First-principles data

hexagonal EuZn5 intermetallic (No. 191), (10-10) facet by r²SCAN -> Ead (intact NH3, r2SCAN) -0.74 eV
Ti2ZnN (Cmcm), (150) surface by r²SCAN -> Ead (intact NH3, r2SCAN) -1.17 eV